First-principles data

| crystal | space group | case | theory | remark | result |
|---|---|---|---|---|---|
| ScMg6Zr | P4/mmm, no. 123 | - | DFT (r2SCAN) | - | states at the Fermi level 0.26 per eV per atom |
| Na2Zn3 | Immm, no. 71 | - | DFT (r2SCAN) | - | bulk modulus 32 GPa |
| CeZnGeH | P3m1, no. 156 | - | DFT (r2SCAN) | - | electrons per atom (filled shells, Ce 5d) 2.2; band centre from the valence band top (filled shells, Ce 5d) -3.07 eV; electrons per atom (filled shells, Ce 4f) 1.2; band centre from the valence band top (filled shells, Ce 4f) -0.24 eV; electrons per atom (filled shells, Zn 3d) 9.9; band centre from the valence band top (filled shells, Zn 3d) -7.75 eV |
| TiBe | Pm-3m, no. 221 | (221) surface | DFT (PBEsol) | - | work function 4.05 eV |
| Cs3SrAs2O6 | P-3m1, no. 164 | - | DFT (r2SCAN) | - | resistivity times mean free path along worst axis 109 ×10⁻¹⁶ Ω m²; spin polarisation of current -100 % |
| In0.75Y0.25TaO4 | P2/c, no. 13 | configurationally random alloy | hybrid DFT (HSE06) | - | calculated band gap with spin-orbit coupling 5.34 eV; calculated least direct gap 5.62 eV |
| Ba2Bi2O5 | P2_1/c, no. 14 | at 300 kelvin | DFT (r2SCAN) | - | lattice thermal conductivity 1.3 W/(m K); isotopically pure lattice thermal conductivity 1.3 W/(m K); lattice thermal conductivity in 100 nm grains 1.2 W/(m K); lattice thermal diffusivity 0.67 mm²/s; isochoric heat capacity 1.93 MJ/(m³ K); heat capacity weighted anharmonic linewidth percent of frequency 6.4 |
| BaY2Mg9 | R-3m, no. 166 | - | DFT (r2SCAN) | - | log moment slope with log volume 2.83; hydrostatic bulk modulus 36.2 GPa |
| SrCdGe | Pnma | - | DFT (r2SCAN) | - | field gradient Vzz (Ge) 7.07 ×10²¹ V/m²; field gradient's asymmetry (Ge) 0.91; quadrupole coupling size (Ge) 33.5 MHz; highest NQR line (Ge) 5.19 MHz |
| beta-NaBH4 | P4_2/nmc, no. 137 | - | AM05 | - | calculated least direct gap 6.22 eV |
| WCoB | Pnma, no. 62 | free holes | r2SCAN + spin-orbit coupling | The undoped crystal's own electrons and holes change the coefficient by 10 μV/K or more up to 10²¹ per cm³ at 300 K, up to 10²¹ at 600 K and up to 10²¹ at 900 K, and the second set's often at heavier doping and lower temperature too. Those values, of which some even have their sign reversed, hang on the overlap, and on giving electrons and holes the same relaxation time. r2SCAN can close a real gap. HSE06 gives these bands no gap | Seebeck coefficient at 600 K (doping 1e+18 per cm³) -10 μV/K; Seebeck coefficient at 600 K (doping 1e+19 per cm³) -10 μV/K; Seebeck coefficient at 600 K (doping 1e+20 per cm³) -9 μV/K; Seebeck coefficient at 600 K (doping 1e+21 per cm³) 0 μV/K |
| GaN channel with a Si0.8La0.2O1.38N0.35 dielectric | - | - | r2SCAN with hybrid band edges | a learned potential made the glass | hole barrier 0.364 eV |
| Os2Be2Al | P4/mbm, no. 127 | - | OFR2 | - | calculated band gap 0.00 eV |
| LaNiRhSbAs | P4/nmm, no. 129 | - | DFT (r2SCAN) | - | states at the Fermi level per eV per atom of its element (La 5d) 0.25; states at the Fermi level per eV per atom of its element (La 4f) 0.054; states at the Fermi level per eV per atom of its element (Ni 3d) 0.17; states at the Fermi level per eV per atom of its element (Rh 4d) 0.68; states at the Fermi level per eV per atom of its element (Sb 5s) 0.016; states at the Fermi level per eV per atom of its element (Sb 5p) 0.23 |
| AlB2N3 | P3m1, no. 156 | (11-20)-plane biaxial strain: -1% | GW (G₀W₀@r2SCAN) | - | calculated band gap 4.78 eV |
| ThCr2Si2-type SrCo2Si2 | - | (001)-plane biaxial strain: -0.5% | MACE-MPA-0 (machine-learned potential) | - | volume 16.8 Å³ per atom |